Calculated properties

| Formula | Symmetry | Theory | Remark | Result |
|---|---|---|---|---|
| Cs3Li2Br5 | Imm2 | r²SCAN+rVV10 | - | energy above hull 0.0 meV/atom; cohesive energy 3.23 eV/atom; density 4.09 g/cm³ |
| SnSe2 | Ibam | r²SCAN+rVV10 | - | field gradient Vzz (Sn) 3.94 ×10²¹ V/m²; field gradient's asymmetry (Sn) 0.86; field gradient Vzz (Se) -38.3 ×10²¹ V/m²; field gradient's asymmetry (Se) 0.34 |
| GaCs2AgF6 | P-3m1 | HSE06+BSE | - | binding energy of the lowest direct exciton 2.610 eV |
| R-3m PtCoO2(0001) on Pnma MgB4(100) | - | r²SCAN+rVV10 | this method failed a lab check: work of separation | work of separation 4.53 J/m² |
| AgF2 | Cmce | r²SCAN+rVV10 | - | elastic constant (C11) 136 GPa; elastic constant (C12) 32.9 GPa; elastic constant (C13) 64.8 GPa; elastic constant (C22) 74.7 GPa; elastic constant (C23) 43.6 GPa; elastic constant (C33) 105 GPa |
| IrSrSiN | P4/nmm | r2SCAN meta-GGA | - | resistivity times mean free path along worst axis 217 ×10⁻¹⁶ Ω m² |
| Ga2MgTeO6 | C2/c | r2SCAN meta-GGA | - | calculated least direct gap 3.47 eV; calculated band gap with spin-orbit coupling 3.41 eV |
| Ga4Pd2RhLa | R-3m | r2SCAN meta-GGA | - | mean Bader basin volume (La) 23.8 Å³; mean Bader basin volume (Rh) 16.7 Å³; mean Bader basin volume (Pd) 19.9 Å³; mean Bader basin volume (Ga) 15.6 Å³ |
| Sr3RhAg | P21/c | r2SCAN meta-GGA | - | mean Bader charge (Sr) 1.17 e; mean Bader charge (Rh) -2.02 e; mean Bader charge (Ag) -1.49 e |
| GaMnCuS4 | P4122 | r2SCAN meta-GGA | - | mean Bader basin volume (Cu) 13.6 Å³; mean Bader basin volume (Mn) 9.2 Å³; mean Bader basin volume (Ga) 10.2 Å³; mean Bader basin volume (S) 22.1 Å³ |
| Na2Cu2TeO6 | C2/m | r2SCAN meta-GGA | - | energy above hull 0.0 meV/atom; cohesive energy 3.94 eV/atom; density 4.88 g/cm³; formation energy with spin-orbit coupling -1.274 eV/atom |
| ordered Ba2PCl0.5Br0.5 | P2/m | r²SCAN+D4 | - | lowest optical phonon at the zone centre (negative if imaginary) 52.59 cm⁻¹; mean electronic relative permittivity 5.051; long-wavelength refractive index (mean over directions) 2.247 |